Computed values

Calculations on CaCd2Sb2 in P-3m1 with r²SCAN with spin–orbit coupling (remark: The undoped crystal's own electrons and holes change the coefficient by 10 μV/K or more up to 10¹⁸ per cm³ at 600 K and up to 10¹⁹ at 900 K, and the second set's often at heavier doping and lower temperature too. Those values, of which some even have their sign reversed, hang on the gap, and on giving electrons and holes the same relaxation time. r2SCAN usually makes a gap too narrow. HSE06 gives these bands a gap of 0.56 eV) yield a undoped Seebeck coefficient (300 K) of -157 μV/K, a undoped Seebeck coefficient (600 K) of -159 μV/K and a undoped Seebeck coefficient (900 K) of -132 μV/K.
Calculations on the antimony vacancy (VSb) in YSbSe3 in P21/m (growth conditions giving the lowest defect formation energy) with r²SCAN+rVV10 with HSE06 band edges yield a formation energy with Fermi level in mid gap of 1.01 eV.
Calculations on the beryllium-lithium pair (BeGa–LiGa) in wurtzite gallium mononitride with DFT-HSE06 yield a binding energy (positive if they attract) (Fermi level at mid-gap) of -0.45 eV and a binding energy (positive if they attract) (Fermi level at the conduction band's bottom) of -0.91 eV.
With r²SCAN with spin–orbit coupling, we obtain for BaCoGe in Cmme an orbital moments (spins along a, Co) of 0.082 μB and an orbital moments (spins along b, Co) of 0.074 μB.
With DFT-r2SCAN, we obtain for LiHoW2O8 in P2/c (remark: 4f levels left out) an energy above hull of 0.0 meV/atom, a density of 7.68 g/cm³ and a formation energy with spin-orbit coupling of -2.740 eV/atom.
With r²SCAN+rVV10, we obtain for RbTlTe5 in Cm an electrons per atom (filled shells, Rb 4p) of 6.0, a band centre from the valence band top (filled shells, Rb 4p) of -11.42 eV, an electrons per atom (filled shells, Tl 6s) of 1.9, a band centre from the valence band top (filled shells, Tl 6s) of -5.40 eV, an electrons per atom (filled shells, Tl 6p) of 1.1 and an electrons per atom (filled shells, Te 5s) of 1.9.
With DFT-r2SCAN, we obtain for crystalline Mo3VC4 on an a-ZrO2 substrate, with 4.5 O/nm² at the interface (remark: a learned potential made the glass; this method failed its lab check) an effective work function of 4.263 eV.
Calculations on FrCdAuS2 in Cmme with r²SCAN+rVV10 yield a mean electron effective mass of 0.45 m_e.